Calculated properties

crystal & symmetry & case & theory & result & experiment \\
\hline
Cs3MnBr7 & P4/mbm & - & r2SCAN with spin–orbit coupling & orbital moments (spins along c, Mn) 0.041 μB; orbital moments (spins along a, Mn) 0.045 μB & - \\
YVO4 & I41/amd & -1.5% biaxial strain in the (001) plane & DFT-r2SCAN & lowest optical phonon at the zone centre (negative if imaginary) 66.40 cm⁻¹; mean electronic relative permittivity 4.012; long-wavelength refractive index (mean over directions) 2.003; birefringence (extraordinary less ordinary index) 0.182 & unstrained YVO4 (tetragonal, I41/amd): refractive index 2.1 (single crystal, average index), size of the birefringence 0.23 (single crystal, at 589 nm) \\